Compound	Theory	Energy above hull [meV/atom]	Cohesive energy [eV/atom]	States at Fermi level [per eV per atom]	Unenhanced Sommerfeld coefficient [mJ/(mol K²)]	Density [g/cm³]
Ruddlesden-Popper bilayer calcium ruthenate (Ca3Ru2O7)	DFT (r2SCAN)	8	5.49	0.30	8.5	4.97